Compound	Space group	Method	Result
Cd11Ti(CN2)12	C2/m, No. 12	B3LYP	cell volume V (96 atoms) 1307 Å³
ScAl2B6	Pbam, No. 55	r2SCAN meta-GGA	cell volume V 324.7 Å³; number of atoms in the cell 36
BaMo3O3N2	P-4m2, No. 115	r2SCAN meta-GGA	cell volume V 336.4 Å³; number of formula units Z 3
Ti3Fe5RuSi3	Imm2, No. 44	PET-OMat-S+D3(BJ) (machine-learned potential)	cell volume V (24 atoms) 275.4 Å³; volume per atom 11.48 Å³
Fe5Rh	P4/mmm, No. 123	r2SCAN meta-GGA	cell volume V 73.74 Å³; number of formula units Z 1; volume per atom 12.29 Å³
ordered LaAl0.5Ga0.5O3	R-3, No. 148	r2SCAN meta-GGA	cell volume V (hexagonal axes, 30 atoms) 340.3 Å³
BaLaNi3As3O	P4/nmm, No. 129	r2SCAN meta-GGA	cell volume V (18 atoms) 340.4 Å³
Mg3LaAl8	P3m1	MACE-MPA-0 (machine-learned potential)	cell volume V 236.9 Å³; number of formula units Z 1; volume per atom 19.74 Å³
Sc3InAl2N6	P3m1, No. 156	PET-OMAD-S (machine-learned potential)	cell volume V (Z = 1) 125.1 Å³
Ca6Fe7V3O24	I-43d, No. 220	r2SCAN+U	cell volume V 1936 Å³; number of formula units Z 4; volume per atom 12.10 Å³
TiV3Mn4	C2/m	DFT (PBEsol)	cell volume V 374.7 Å³; number of formula units Z 4
Ni8InAu3Zn4	Immm	DFT (PBEsol)	cell volume V 409.4 Å³; number of formula units Z 2
K2TlGaSe6	Cm, No. 8	HISS	cell volume V 604.3 Å³; number of atoms in the cell 20
HfZr3O8	P-4m2, No. 115	SevenNet-0 (machine-learned potential)	cell volume V 139.5 Å³; number of formula units Z 1; volume per atom 11.62 Å³
C10H8N2S2	P21/c, No. 14	r2SCAN+rVV10	cell volume V 459.4 Å³; number of atoms in the cell 44
In2SbAs	P-4m2	SevenNet-l3i5+D3(BJ) (machine-learned potential)	cell volume V 253.8 Å³; number of formula units Z 2; volume per atom 31.73 Å³